La₃Au₂Ga₄ (C2/m); r2SCAN; CIE L* 79; CIELAB red-green coordinate a* 3; color parameter b* 4; C* 5
La₂NiSn (Pnma); r2SCAN; CIE L* 76; CIELAB red-green coordinate a* 0.00; color parameter b* 3; C* 3
Zn2Al7 (P-31m); r2SCAN; CIE L* 95; CIELAB red-green coordinate a* -1; color parameter b* -1; C* 1
Y₅Sb₄Te (Immm); r2SCAN+rVV10; CIE L* 68; CIELAB red-green coordinate a* -2; color parameter b* 1; C* 2
NdIrSi₃ (I4mm); r2SCAN; CIE L* 78; CIELAB red-green coordinate a* 1; color parameter b* 2; C* 2
Nb₁₀Ga₃Sn₃ (Fmm2); r2SCAN; CIE L* 78; CIELAB red-green coordinate a* 0.00; color parameter b* 2; C* 2
LaPdPt₂Al₂ (P3̄m1); r2SCAN; CIE L* 83; CIELAB red-green coordinate a* -3; color parameter b* 9; C* 9
Ca₃Cu₂Sb₃ (Cmcm); r2SCAN; CIE L* 68; CIELAB red-green coordinate a* 3; color parameter b* -7; C* 8
ZrFe₄Ir (F4̄3m); r2SCAN; CIE L* 81; CIELAB red-green coordinate a* 1; color parameter b* 4; C* 4
SnTeSe (Pnma); r2SCAN+rVV10; CIE L* 71; CIELAB red-green coordinate a* 4; color parameter b* -3; C* 5
Sr₂Sn₃ (Immm); r2SCAN; CIE L* 76; CIELAB red-green coordinate a* -3; color parameter b* -3; C* 4
Ti₃Ir₂Si₃ (Cmcm); r2SCAN; CIE L* 77; CIELAB red-green coordinate a* 0.00; color parameter b* 3; C* 3
RhZnIn (Cmcm); r2SCAN; CIE L* 70; CIELAB red-green coordinate a* 12; color parameter b* 4; C* 13
Y₆GeTe₂Se₃ (C2/m); r2SCAN+rVV10; CIE L* 57; CIELAB red-green coordinate a* -3; color parameter b* -3; C* 4
LaIrSi (P6₃/mmc); r2SCAN; CIE L* 74; CIELAB red-green coordinate a* 4; color parameter b* 0.00; C* 4
MgV2Ru3 (P4/mmm); r2SCAN; CIE L* 84; CIELAB red-green coordinate a* 0.00; color parameter b* -1; C* 1
Sn₃SeS₂ (C2/c); r2SCAN+rVV10; CIE L* 81; CIELAB red-green coordinate a* 0.00; color parameter b* -4; C* 4
Y₃Rh₄Sn₄ (Immm); r2SCAN; CIE L* 74; CIELAB red-green coordinate a* 1; color parameter b* 8; C* 8
Ta₁₄WMo (P4/mmm); r2SCAN; CIE L* 72; CIELAB red-green coordinate a* 3; color parameter b* -3; C* 4
CaMn₂Si₂C (P4/mmm); r2SCAN; CIE L* 77; CIELAB red-green coordinate a* 2; color parameter b* 6; C* 6
Hf₂SnB (R3̄m); r2SCAN; CIE L* 77; CIELAB red-green coordinate a* 2; color parameter b* -1; C* 2
Ca₂Pt₃Ga₄Sn (P4̄m2); r2SCAN; CIE L* 81; CIELAB red-green coordinate a* -2; color parameter b* 6; C* 7
BaPt₃Ge₃ (Pm3̄n); r2SCAN; CIE L* 81; CIELAB red-green coordinate a* 1; color parameter b* 2; C* 3
MgPdCu (Cm); r2SCAN; CIE L* 83; CIELAB red-green coordinate a* 1; color parameter b* 6; C* 6